Q: What does PET-MAD-S 1.6+D3(BJ) (machine-learned potential) give for CsCu3O2 (P-3m1)?
A: The unit cell volume (6 atoms) is 120.0 Å³ and the volume per atom is 19.99 Å³.

Task: estimate the r2SCAN result for PdNi6AgIn4 (Pmm2).
Answer: unit cell volume (Z = 1) 196.3 Å³

Task: estimate the PET-MAD-S 1.6 (machine-learned potential) result for K2N2F (C2/m, no. 12).
Answer: unit cell volume 182.5 Å³ and number of atoms in the cell 10

Task: estimate the r2SCAN result for NaHF(BF4) (P-1).
Answer: unit cell volume (Z = 2) 203.0 Å³

Task: estimate the HSE06 result for Hg2MgTe3 (P3m1, no. 156).
Answer: unit cell volume 208.9 Å³ and number of atoms in the cell 6

Q: What does PBE give for BiAgSr (P63/mmc, no. 194)?
A: The unit cell volume (Z = 2) is 185.7 Å³ and the volume per atom is 30.95 Å³.

Q: What does r2SCAN give for OsK2O2F4 (C2/m, no. 12) (remark: doubtful: two programs disagree under PBEsol)?
A: The unit cell volume is 265.0 Å³ and the number of atoms in the cell is 18.

Q: What does r2SCAN give for LaAuZn4Si2 (P4/mmm)?
A: The unit cell volume is 146.1 Å³, the number of atoms in the cell is 8 and the volume per atom is 18.26 Å³.

Task: estimate the r2SCAN result for InZnMg5 (P4/mmm, no. 123).
Answer: unit cell volume (Z = 1) 155.0 Å³

Task: estimate the MACE-MPA-0 (machine-learned potential) result for Ni4In (Immm, no. 71) (remark: doubtful: it relaxed to a cell whose proportions differ from the given one's by over 8%).
Answer: unit cell volume (10 atoms) 127.4 Å³ and volume per atom 12.74 Å³

Q: What does rev-vdW-DF2 give for orthorhombic Sb2Se3?
A: The unit cell volume is 551.8 Å³ and the number of atoms in the cell is 20.

Q: What does r2SCAN give for Rh3PdB2 (Pm)?
A: The unit cell volume is 72.60 Å³, the number of atoms in the cell is 6 and the volume per atom is 12.10 Å³.

Q: What does r2SCAN give for V2TaN (C2/m, no. 12)?
A: The unit cell volume is 99.01 Å³, the number of formula units Z is 2 and the volume per atom is 12.38 Å³.

Task: estimate the PET-OMat-S (machine-learned potential) result for ilmenite-type MgGeO3 (R-3, no. 148).
Answer: unit cell volume (hexagonal axes, 30 atoms) 303.1 Å³

Task: estimate the HSE06 result for Ga3Cu3Ti2Hf (Amm2, no. 38).
Answer: unit cell volume (Z = 2) 271.2 Å³

Q: What does PET-OMat-S (machine-learned potential) give for Co4RuSi5 (Cmmm, no. 65)?
A: The unit cell volume (Z = 2) is 225.0 Å³.

Q: What does MS-PBEl give for Ge7Si5 (Pm, no. 6)?
A: The unit cell volume is 260.9 Å³, the number of atoms in the cell is 12 and the volume per atom is 21.74 Å³.

Task: estimate the PET-OMAD-S (machine-learned potential) result for W4SiGe5 (Imm2, no. 44).
Answer: unit cell volume 397.8 Å³ and number of formula units Z 2

Task: estimate the PBEsol result for TiMnRhSn (F-43m).
Answer: unit cell volume (16 atoms) 231.1 Å³

Task: estimate the LDA result for ordered ZrSi0.5Ge0.5O4 (I-4, no. 82).
Answer: unit cell volume (24 atoms) 235.7 Å³ and volume per atom 9.820 Å³

Task: estimate the MACE-MPA-0 (machine-learned potential) result for AgNaC2 (P4/mmm, no. 123).
Answer: unit cell volume (Z = 1) 78.47 Å³

Task: estimate the r2SCAN result for In4Pt5Pd3 (P-1, no. 2).
Answer: unit cell volume (Z = 1) 199.3 Å³ and volume per atom 16.61 Å³

Q: What does r²SCAN+rVV10 give for CsCeAgSe3 (P21/m)?
A: The unit cell volume (12 atoms) is 379.1 Å³.

Task: estimate the r2SCAN result for In3Au8La3 (Immm, no. 71).
Answer: unit cell volume (28 atoms) 641.5 Å³

Q: What does r2SCAN give for Al2Ag3La3 (Cmcm, no. 63)?
A: The unit cell volume is 813.8 Å³ and the number of formula units Z is 4.

Task: estimate the r2SCAN result for BaCaMgTe3 (Pnma).
Answer: unit cell volume 849.1 Å³ and number of atoms in the cell 24

Q: What does PET-OMat-S (machine-learned potential) give for Ru4NbTi3 (P4/mmm, no. 123)?
A: The unit cell volume (Z = 1) is 119.8 Å³.

Task: estimate the PBE result for Ni2Dy2Lu2C5 (Pmm2, no. 25).
Answer: unit cell volume 151.1 Å³ and number of formula units Z 1

Task: estimate the PET-MAD-S 1.6 (machine-learned potential) result for ordered In0.5Ga0.5Se (P4/mmm, no. 123).
Answer: unit cell volume 92.17 Å³, number of atoms in the cell 4 and volume per atom 23.04 Å³

Q: What does MACE-MPA-0 (machine-learned potential) give for tetragonal perovskite SnSrO3?
A: The unit cell volume (20 atoms) is 274.3 Å³.

Q: What does r2SCAN give for NbCuO3 (R-3, no. 148)?
A: The unit cell volume (hexagonal axes, 30 atoms) is 341.0 Å³.

Task: estimate the optB86b-vdW result for Ta2W2Nb (I4mm).
Answer: unit cell volume 169.7 Å³ and number of formula units Z 2